Q: What does DFT-HSE06 give for a cerium-on-hafnium substitution in amorphous HfO$_{2}$ (mean across sites) (remark: this method missed its lab check; a learned potential made the glass)?
A: The vertical charge transition level above the VBM, charge 0 to -1 is 4.38 eV, the vertical transition level (0 → -1), depth below the conduction band minimum is 1.23 eV, the vertical charge transition level above the VBM, charge -1 to 0 is 2.12 eV and the vertical transition level (-1 → 0), depth below the conduction band minimum is 3.49 eV.

Q: What does DFT-HSE06 give for a nitrogen-on-oxygen substitution in amorphous InGaZnO$_{4}$ (mean across sites) (remark: this method missed its lab check; a learned potential made the glass; only 3 of 6 sites gave a value)?
A: The vertical charge transition level above the VBM, charge 0 to +1 is 0.14 eV and the vertical transition level (0 → +1), depth below the conduction band minimum is 2.63 eV.